DFT results

formula & space group & method & volume of the conventional unit cell (16 atoms) [Å³] \\
\hline
cubic K3Bi & Fm-3m & PBEsol & 625.4 \\